Computed values

According to r²SCAN, a (110)-oriented tetragonal Pt$_3$Ag$_5$ surface in P4/mmm (5.9 Å film) has a work function of 4.76 eV.